First-principles data

Hf2IrPt [Cmcm]
functional: DFT-r2SCAN
mean interband ε2 from 800 to 2500 nm: 31

triclinic S8 V9 [P1]
functional: r2SCAN shifted to the HSE06 gap
calculated onset above band gap: 0.05 eV
onset of direct absorption at 10 per μm: 0.87 eV
direct absorption at 589 nm: 43 per μm
efficiency of an ideal solar cell 0.5 μm thick by direct absorption: 23.3 %

rhombohedral Br6 Cu2 Mo1 [R-3]
functional: DFT (LDA)
net moment: 0.22 μB per atom

rhombohedral Mg2 O6 Sc1 W1 [R3], R3 order with 12% unlike pairs
functional: DFT-PBEsol
energy relative to the R3 order with 100% unlike pairs: 156.9 meV/atom